First-principles data

Au2Ge2S5 (P-3m1, No. 164)
functional: DFT (PBE)
cell volume V: 168.9 Å³
number of atoms in the cell: 9

Ti2Co3Ir3 (Pmmm, No. 47)
functional: DFT (r2SCAN)
cell volume V: 105.6 Å³
number of atoms in the cell: 8

NbPt3 (I4/mmm)
functional: DFT (r2SCAN)
cell volume V (8 atoms): 125.1 Å³
volume per atom: 15.64 Å³

Br (I4/m, No. 87)
functional: rVV10
cell volume V: 561.3 Å³
number of atoms in the cell: 16